Calculated properties

Bi3SbTe2 in C2/c by r2SCAN+rVV10 → density of states at the Fermi level with spin-orbit coupling 0.55 per eV per atom
BaSr2As2 in P-3m1, Ho on Sr's site by hybrid DFT (HSE06) (remark: 4f levels left out) → ε(+1/0) − E_v 1.98 eV, E_c − ε(+1/0) 0.04 eV
tungstenite (WS2) in P63/mmc, substitutional As on the S site (As_S) by r2SCAN+rVV10 with HSE06 band edges → ε(0/-1) − E_v 0.09 eV, E_c − ε(0/-1) 1.48 eV
Sc12Ni6Ge in Im-3 by DFT (r2SCAN) → plasma frequency 1.58 eV, root-mean-square Fermi velocity 1.20 ×10⁵ m/s, product of electrical resistivity ρ and carrier mean free path λ 28.8 ×10⁻¹⁶ Ω m², spin polarization P of the electric current 10 %
defect chalcopyrite CdGa2Te4, T = 300 K by r2SCAN+rVV10 → lattice thermal conductivity (κ_l) along [100] 3.3 W/m·K, κ_L along b 3.3 W/m·K, κ_ph ∥ c 3.8 W/m·K
Au2O3Se3S in P-1 by r2SCAN+rVV10 → net spin moment 0.0 μB per atom
film of cubic InP(110) on cubic ZrO2(110) by r2SCAN+rVV10 with HSE06 band edges → hole barrier from the film into the substrate 2.68 eV, electron barrier from the substrate into the film -0.93 eV
Sr3Lu4O9 in R3 by BEEF-vdW → calculated band-gap energy 3.6 eV
HfTi2C in Cmmm by DFT-PBEsol → min. optical phonon freq. at Γ (imag. as negative) 145.5 cm-1, electron-phonon coupling parameter 0.378, conduction-electron mean free path at 300 K 4.369 nm
RaMgPH in P3m1 by DFT (r2SCAN) → volume per atom 23 Å³ per atom
HfZr2SnO8 in P-42m by r2SCAN+D3(BJ)-ATM (remark: doubtful) → hole effective mass (harmonic mean over directions) 2.079 mₑ
wurtzite BeO in P63mc, substitutional Li on the Be site (Li_Be) by hybrid DFT (HSE06) (remark: shallow levels aren't counted) → most positive stable net charge 1 e, lowest stable charge state -1 e
Cu2Al3 in P-3m1 by DFT (r2SCAN) → calculated density 4.77 g/cm3, E_hull (compound itself excluded from the hull) 29 meV/atom, crystal binding energy relative to isolated atoms 3.91 eV/atom, N(E_F) 0.19 per eV per atom
rock-salt SrO by PBEsol, with the gap widened to HSE06's → ε_∞ (scissor-corrected to the HSE06 gap) 3.4, static relative permittivity ε_r with the bandgap opened to match HSE06 20.9
SrMgAl in P4/nmm by DFT (r2SCAN) → formation energy -0.2 eV/atom
K3U2NpO9 in P-3m1 by DFT (r2SCAN) → volume per atom 16 Å³ per atom
Ca(OH)Cl in P63mc by DFT (r2SCAN) → electron–LO-phonon coupling constant α_e 2.42, E_b (electron polaron) 117 meV, effective mass of the electron polaron 0.68 mₑ, hole Fröhlich coupling constant 5.91, ⟨ħω_LO⟩ 47 meV
alpha-TeO2 in P41212 by DFT (r2SCAN) → powder d_eff 0.00 pm/V, largest second-harmonic generation d coefficient for all-parallel polarisations 0.00 pm/V
CaCuSi in P-6m2 by DFT (r2SCAN) → ⟨q_Bader⟩(Ca) 1.42 e, ⟨q_Bader⟩(Cu) -0.66 e, ⟨q_Bader⟩(Si) -0.76 e
ScFe4Al8 in I4/mmm by DFT (r2SCAN) → N_3d(E_F) of Sc in states/(eV·Sc atom) 0.63, N_3d(E_F) of Fe in states/(eV·Fe atom) 0.79, N_3p(E_F) of Al in states/(eV·Al atom) 0.18
HgInBF4 in C2/m by r2SCAN+rVV10 → B–F nearest-neighbor distance 1.40 Å, In–F nearest-neighbor distance 2.61 Å, NN Hg–Hg separation 3.02 Å
amorphous Si66La34 oxynitride with 15% N by r2SCAN+rVV10 (remark: a learned potential made the glass; this method failed its lab check; its conductivities tend to be low) → Allen–Feldman κ at 100 K 0.353 W/m·K, Allen–Feldman κ at 150 K 0.480 W/m·K, Allen–Feldman κ at 200 K 0.571 W/m·K, Allen–Feldman κ at 250 K 0.637 W/m·K, Allen–Feldman κ at 400 K 0.753 W/m·K, Allen–Feldman κ at 500 K 0.795 W/m·K
PdTe2O5 in C2/c by r2SCAN+rVV10 → hull distance 72 meV/atom, crystal binding energy relative to isolated atoms 3.88 eV/atom, calculated density 6.30 g/cm3, DFT+SOC formation energy -0.908 eV/atom
Mg2NiRh2PdZn2 in P-4m2 by DFT (r2SCAN) (remark: metallic, and in good metals electrons carry most of the heat) → B/G ratio 2.19, longitudinal sound velocity v_L 5.31 km/s, speed of sound (transverse waves) 2.83 km/s, mean sound velocity v_m 3.16 km/s, Θ_D 393 K, minimal lattice thermal conductivity (k_min) 1.1 W/m·K